Simulation summary

r²SCAN+rVV10 shifted to the HSE06 gap run on C30H32N2 (space group P-1) finished: E_onset (direct absorption, α = 1/μm) = 4.80 eV, theoretical excess of the optical onset over the energy gap = 0.06 eV, E_onset (direct absorption, α = 10/μm) = 5.42 eV, direct absorption coefficient at 589 nm = 0.00 per μm, theoretical maximum power conversion efficiency of a 0.5 μm thick solar cell from direct absorption = 0.0 %
r2SCAN run on tetragonal LaCoRhGe₂ (space group I4̄m2, tetragonal) (remark: metallic, and in good metals electrons carry most of the heat) finished: B/G = 1.99, longitudinal sound velocity vL = 4.80 km/s, transverse sound velocity = 2.63 km/s, mean sound speed = 2.93 km/s, θD = 332 K, κph,min = 0.81 W/m·K